Simulation summary

r2SCAN gives tetragonal RaZrN₂ (space group #129) an energy above the convex hull of 0.0 meV atom⁻¹, an atomization energy per atom of 5.61 eV atom⁻¹, a density of 7.51 g/cm^3 and a ΔE_f with SOC of -1.430 eV atom⁻¹.